DFT results

formula; space group; case; measured; theory; remark; result
Ti-Ga-Sn compound Ti₆GaSn₂; No. 189; -; -; r2SCAN meta-GGA; -; "Ga-site V_zz -3.09 ×10²¹ V/m²; η of the EFG at Ga 0.08; magnitude of e²qQ/h at the Ga site 12.8 MHz; highest ν_NQR(Ga) 6.40 MHz; Sn-site V_zz 13.6 ×10²¹ V/m²; η of the EFG at Sn 0.03"
lithium peroxide; No. 136; -; -; r2SCAN meta-GGA; elastically unstable; "elastic constant C11 49.6 GPa; elastic constant C12 53.1 GPa; elastic constant C13 56.2 GPa; elastic constant C33 146 GPa; elastic constant C44 37.7 GPa; elastic constant C66 61.4 GPa"
CeHfGe₂O₈; No. 119; -; -; HSE06 hybrid DFT; -; calculated energy gap 3.81 eV
potassium thiobenzoate; No. 15; -; -; r²SCAN+rVV10; -; "3p-projected electron count per K site in the occupied bands 6.0; DOS-weighted average of E − E_VBM over occupied K 3p states -12.28 eV; 1s-projected electron count per H site in the occupied bands 0.7; DOS-weighted average of E − E_VBM over occupied H 1s states -5.98 eV; 2p-projected electron count per C site in the occupied bands 2.8; DOS-weighted average of E − E_VBM over occupied C 2p states -4.87 eV"
BaRuAs (barium ruthenium arsenide); No. 129; +2% (001) biaxial strain, out-of-plane dimension fixed; -; r2SCAN meta-GGA; -; "electronic density of states near the Fermi level (within about 0.2 eV) 0.593 states/eV per atom; energy difference ΔE with respect to the unstrained lattice 9.503 meV per atom; average in-plane stress (tensile positive) 2.541 GPa"
KBa2O6I; R-3; +0.8% uniaxial strain along [11-20]; -; HLE16; -; CBM effective mass 1.18 m0
2H-silicon carbide; No. 186; P on the Si site (PSi); "SiC (4H, P63mc): defect level below the conduction band = 93 meV, or 0.093 eV (for P, donor); SiC (6H, P63mc): defect level below the conduction band = 110 meV (for P, donor, cubic sites, electrical measurements)"; HSE06 hybrid DFT; further charges may be stable; "ε(+/0) − E_v 3.11 eV; E_c − ε(+/0) 0.05 eV"
indium monoselenide (0001) [P6₃/mmc]/arsenic telluride (100) heterojunction; -; -; -; r²SCAN+rVV10 with HSE06 band edges; -; "band offset VBM(film) − VBM(substrate) -0.721 eV; band offset CBM(film) − CBM(substrate) -0.265 eV"